CuNbO3 (P21/c), neutral O vacancy, site 4e at 0.05 0.06 0.81, O-rich by r2SCAN meta-GGA → change in net magnetisation 0.0 μB
AgBi2TeO8 (C2/m) by r2SCAN meta-GGA → optical dielectric constant (real part, 633 nm) 2.5, imaginary part of the dielectric function at 633 nm 3.1